{"compound": "Co₄ZnMgS₈", "space_group": "#216", "method": "r²SCAN", "calculated logarithmic volume derivative of the minimum direct bandgap [eV]": 0.56, "K [GPa]": 111}
{"compound": "LaYV2O8", "space_group": "I-4m2", "method": "r²SCAN", "calculated logarithmic volume derivative of the minimum direct bandgap [eV]": -0.87, "K [GPa]": 122}
{"compound": "SnZnSbP", "space_group": "#9", "method": "r2SCAN+rVV10", "calculated logarithmic volume derivative of the minimum direct bandgap [eV]": -5.12, "K [GPa]": 61.4}
{"compound": "příbramite (CuSbSe₂)", "space_group": "#62", "method": "r2SCAN+rVV10", "calculated logarithmic volume derivative of the minimum direct bandgap [eV]": -2.59, "K [GPa]": 49.1}